Calculations on Mo3Si4 (space group I4/mmm) with time-dependent r²SCAN yield a main peak position of the TDDFT energy-loss function of 22.0 eV.